r2SCAN+rVV10 fit to orders, Monte Carlo gives Cs2ZnCo2Te4 (space group P42/nnm) (transition: Néel) a Néel temperature by the fit to orders of 198 K. r2SCAN predicts that Rb₂LiAlF₆ (space group Fm3̄m, cubic) has a density of 4.02 g/cm³, an energy above competing phases of 20 meV/atom and a cohesive energy of 4.64 eV/atom.